Simulation summary

Q: What does r²SCAN give for Ba3In2(AsO4)4 (P2_1/c, no. 14)?
A: The electron DOS mass mde is 0.42 m₀, the effective conduction band density of states (300 K) is 6.9e+18 cm⁻³, the energy difference between the first and second conduction bands is 1.56 eV, the hole effective mass is 7.4 m₀, the valence-band density-of-states effective mass is 7.1 m₀ and the VB effective density of states at 300 K is 4.8e+20 cm⁻³.

Task: estimate the r²SCAN result for the Co3AlTiO8 (10-14) surface (R-3m, no. 166) (treated as non-magnetic).
Answer: surface ionisation energy 5.83 eV

Task: estimate the r²SCAN result for CuTi4S8 (R-3m, no. 166).
Answer: average QTAIM charge of Cu 0.71 e, average QTAIM charge of Ti 1.82 e and average QTAIM charge of S -1.00 e

Task: estimate the r²SCAN result for NdCr2Si2 (I4/mmm, no. 139).
Answer: CIELAB lightness L* 77, CIELAB a* 1, CIELAB b* 6 and CIELAB chroma C* 6

Task: estimate the r²SCAN result for La2Cu2O2SeS (P4mm, no. 99).
Answer: incompressibility 86 GPa

Task: estimate the r²SCAN+rVV10 shifted to the HSE06 gap result for C8H3BrO4Zn (P2_1/c, no. 14).
Answer: long-wavelength limit of the optical refractive index n∞ 1.83, electronic part of the relative permittivity (εel) 3.36, optical constant n at 589 nm 1.89, zero-frequency electronic birefringence Δn(0) 0.328, optical anisotropy Δn (589 nm) 0.376 and Abbe value 19

Q: What does GGA-PBEsol give for W2C (Pbcn)?
A: The incompressibility is 358 GPa.

Task: estimate the r²SCAN result for V2Pd13 (P-1, no. 2).
Answer: incompressibility 182 GPa